First-principles data

1. intermetallic CoAl$_{3}$ (space group P6$_{3}$/mmc): PBEsol+DMFT γ$_{el}$ 1.896 mJ/(mol K²)
2. tantalum cobalt boride TaCo$_{2}$B$_{4}$ (space group Immm): PBEsol+DMFT γ$_{el}$ 5.691 mJ/(mol K²)
3. intermetallic Pd$_{5}$PtAu$_{2}$ (space group Pbam): r2SCAN ΔE$_{hull}$ 24 meV/atom, cohesive energy (E$_{coh}$) 4.17 eV atom⁻¹, density of states at the Fermi level 1.14 per eV per atom, unenhanced Sommerfeld coefficient γ 21.44 mJ/(mol K²), crystal density 14.94 g cm⁻³, formation energy with SOC -0.055 eV atom⁻¹
4. lutetium nickel germanide LuNi$_{2}$Ge$_{2}$ (space group I4/mmm), on the lattice of UNi2Ge2: PBEsol+DMFT γ$_{el}$ 8.170 mJ/(mol K²)
5. LaNiIn4 (space group Cmcm): r2SCAN ΔE$_{hull}$ 0.0 meV/atom, cohesive energy (E$_{coh}$) 3.52 eV atom⁻¹, density of states at the Fermi level 0.37 per eV per atom, unenhanced Sommerfeld coefficient γ 5.28 mJ/(mol K²), crystal density 7.91 g cm⁻³
6. Cu$_{23}$Mo$_{77}$ metallic glass: r2SCAN (remark: a learned potential made the glass; some cells are partly ordered) vibrational entropy at 300 K 4.01 k_B per atom, zero-point energy 31.2 meV/atom
7. Na$_{5}$Y$_{4}$Si$_{4}$O$_{16}$F (space group I$\bar{4}$): r2SCAN S$_{vib}$(50 K) 30 J/(mol K), S$_{vib}$(100 K) 141 J/(mol K), S$_{vib}$(200 K) 381 J/(mol K), S$_{vib}$(298 K) 582 J/(mol K), S$_{vib}$(600 K) 1017 J/(mol K), S$_{vib}$(1000 K) 1374 J/(mol K)
8. intermetallic Ca$_{3}$Ga$_{2}$Al$_{4}$ (space group C2/m): r2SCAN ΔE$_{hull}$ 54 meV/atom, cohesive energy (E$_{coh}$) 3.31 eV atom⁻¹, density of states at the Fermi level 0.30 per eV per atom, unenhanced Sommerfeld coefficient γ 6.30 mJ/(mol K²), crystal density 2.99 g cm⁻³